First-principles data

crystal & space group & system & functional & remark & result \\
\hline
B1 Mo1 O4 & I-4 & - & rSCAN & doubtful: it includes the strain energy of another functional's geometry & formation energy -2.13 eV per atom \\
In1 S4 Zr2 & P2/m & - & r2SCAN+rVV10 & - & elastic constant (C11) 108 GPa; elastic constant (C12) 28.3 GPa; elastic constant (C13) 11.5 GPa; elastic constant (C22) 108 GPa; elastic constant (C23) 11.9 GPa; elastic constant (C33) 53.1 GPa \\
Fe3 Pt1 & R-3m & - & r2SCAN meta-GGA & - & mean Bader charge (Fe) 0.34 e; mean Bader charge (Pt) -1.02 e \\
LaYIr2B2N2 & P4mm & - & r2SCAN meta-GGA & - & states at the Fermi level per eV per atom of its element (La 5d) 0.18; states at the Fermi level per eV per atom of its element (La 4f) 0.027; states at the Fermi level per eV per atom of its element (Y 4d) 0.21; states at the Fermi level per eV per atom of its element (Ir 5d) 0.31; states at the Fermi level per eV per atom of its element (B 2p) 0.16; states at the Fermi level per eV per atom of its element (N 2p) 0.067 \\
Ga1 In4 N5 & I-4 & C replacing N (C_N) (next to 4 In), 1 of 15 replaced & DFT-LDA & doubtful & net spin moment of the cell 0.000 μB; largest spin moment on one atom 0.000 μB \\
zinc-blende GeSi & F-43m & W on Ge's site, in the growth that favours it most & r2SCAN with HSE06 band edges & further charges may be stable & formation energy with Fermi level at valence band top (charge 0) 4.40 eV; formation energy with Fermi level at valence band top (charge -1) 5.16 eV; formation energy with Fermi level at valence band top (charge -2) 6.21 eV \\
Ni12 Sb3 Zn1 & P4/mmm & - & r2SCAN meta-GGA & - & mean Bader charge (Ni) -0.11 e; mean Bader charge (Zn) 0.31 e; mean Bader charge (Sb) 0.34 e \\
Fe5 O7 & Cm & - & r2SCAN+U & - & electron mass (along b) 0.92 m_e; electron mass (along a) 18 m_e \\